Q: What does r2SCAN+rVV10 give for Sr2IrN (space group I-42d)?
A: The colour CIELAB (L*) is 72, the colour CIELAB (a*) is -3, the colour CIELAB (b*) is 6 and the colour CIELAB (C*) is 7.

Task: estimate the r2SCAN result for Sr2InGa2 (space group P4/mbm).
Answer: colour CIELAB (L*) 79, colour CIELAB (a*) -1, colour CIELAB (b*) 5 and colour CIELAB (C*) 5

Q: What does r2SCAN give for MgIrCuZn (space group Pmmm)?
A: The colour CIELAB (L*) is 77, the colour CIELAB (a*) is 3, the colour CIELAB (b*) is 2 and the colour CIELAB (C*) is 3.

Q: What does r2SCAN give for Co2Sn3 (space group P63/mmc)?
A: The colour CIELAB (L*) is 78, the colour CIELAB (a*) is 1, the colour CIELAB (b*) is -1 and the colour CIELAB (C*) is 2.

Task: estimate the r2SCAN result for ZnCo4S8 (space group F-43m).
Answer: colour CIELAB (L*) 69, colour CIELAB (a*) -2, colour CIELAB (b*) -1 and colour CIELAB (C*) 3

Q: What does r2SCAN+rVV10 give for MgTi3S6 (space group P-3m1)?
A: The colour CIELAB (L*) is 62, the colour CIELAB (a*) is 4, the colour CIELAB (b*) is 1 and the colour CIELAB (C*) is 4.

Q: What does r2SCAN+rVV10 give for Pb4HgSe5 (space group I4/mmm)?
A: The colour CIELAB (L*) is 77, the colour CIELAB (a*) is 1, the colour CIELAB (b*) is -6 and the colour CIELAB (C*) is 6.

Task: estimate the r2SCAN result for Ca8Pt2Ga (space group C2/m).
Answer: colour CIELAB (L*) 81, colour CIELAB (a*) 0.00, colour CIELAB (b*) 6 and colour CIELAB (C*) 6

Q: What does r2SCAN give for TmNi2B2C (space group I4/mmm)?
A: The colour CIELAB (L*) is 76, the colour CIELAB (a*) is 4, the colour CIELAB (b*) is 0.00 and the colour CIELAB (C*) is 4.

Task: estimate the r2SCAN result for BaCuZn4 (space group C2/m).
Answer: colour CIELAB (L*) 84, colour CIELAB (a*) -1, colour CIELAB (b*) 1 and colour CIELAB (C*) 1

Task: estimate the r2SCAN result for ScNi5As (space group P4/mmm).
Answer: colour CIELAB (L*) 81, colour CIELAB (a*) 3, colour CIELAB (b*) 6 and colour CIELAB (C*) 7

Q: What does r2SCAN give for Y2TaMnSi2 (space group P-4m2)?
A: The colour CIELAB (L*) is 72, the colour CIELAB (a*) is 1, the colour CIELAB (b*) is -2 and the colour CIELAB (C*) is 2.

Task: estimate the r2SCAN result for ScPd7P2 (space group I4/mmm).
Answer: colour CIELAB (L*) 80, colour CIELAB (a*) 2, colour CIELAB (b*) 4 and colour CIELAB (C*) 4

Task: estimate the r2SCAN result for ZrTiMnIr (space group F-43m).
Answer: colour CIELAB (L*) 82, colour CIELAB (a*) -2, colour CIELAB (b*) -3 and colour CIELAB (C*) 4

Q: What does r2SCAN give for MgScZrS4 (space group Imma)?
A: The colour CIELAB (L*) is 47, the colour CIELAB (a*) is -1, the colour CIELAB (b*) is -13 and the colour CIELAB (C*) is 13.

Q: What does r2SCAN give for Sr2UNpN6 (space group C2/m)?
A: The colour CIELAB (L*) is 66, the colour CIELAB (a*) is -1, the colour CIELAB (b*) is 7 and the colour CIELAB (C*) is 7.